rSCAN run on GaAlPBi in Pmm2 finished: cell volume = 103.1 Å³, number of formula units Z = 1
MS-B86bl run on In3Al3P5Sb in P3m1 finished: unit cell volume (12 atoms) = 296.3 Å³
PBEsol run on ScBSb2 in Amm2 finished: volume of the unit cell = 659.7 Å³, number of formula units Z = 8
HSE06 run on Ta2Sn in P63/mmc finished: unit cell volume = 112.8 Å³, number of atoms in the cell = 6
r²SCAN run on Rb2CdTcBr6 in Fm-3m finished: cell volume V (40 atoms) = 1336 Å³
HISS run on WPt3 in Pm-3m finished: unit cell volume = 60.17 Å³, number of atoms in the cell = 4
vdW-DF-cx run on Mg2Pb in Fm-3m finished: volume of the conventional unit cell = 327.4 Å³, number of atoms in the cell = 12, volume per atom = 27.28 Å³
PBE run on Co3Rh in P63/mmc finished: conventional cell volume (Z = 2) = 94.96 Å³
HSE06+D3(BJ) run on CdSe in Fm-3m finished: unit cell volume = 175.3 Å³, number of formula units Z = 4
PET-OMat-S (machine-learned potential) run on NaCl-type CdTe finished: cell volume (8 atoms) = 230.9 Å³, volume per atom = 28.87 Å³
PBEsol run on BaAgZn6 in P4/mmm finished: unit cell volume = 159.0 Å³, number of atoms in the cell = 8, volume per atom = 19.88 Å³
rev-vdW-DF2 run on Ag2TeSO6 in Cm finished: conventional cell volume = 317.4 Å³, number of formula units Z = 2